Simulation summary

* Cu2ZnGeS4 (space group Ama2): PET-OMat-S (machine-learned potential) cell volume V 622.4 Å³, number of formula units Z 4, volume per atom 19.45 Å³
* tetragonal Fe1 W8 (space group I4/mmm, no. 139): r²SCAN cell volume V (18 atoms) 279.5 Å³
* tetragonal Fe4 Ni1 Pt4 (space group I4/mmm, no. 139): r²SCAN volume of the unit cell 245.3 Å³, number of formula units Z 2
* C54 TiGe2 (space group Fddd): PET-OMAD-S (machine-learned potential) unit cell volume 371.6 Å³, number of formula units Z 8